## WZ InAs, under uniaxial strain of +1.6% in the [0001] direction
rev-vdW-DF2 results
lowest optical phonon at the zone centre (negative if imaginary): 47.11 cm⁻¹

## Pd2Y2B2CN (P4mm)
r2SCAN meta-GGA results
colour CIELAB (L*): 64
colour CIELAB (a*): 1
colour CIELAB (b*): -3
colour CIELAB (C*): 3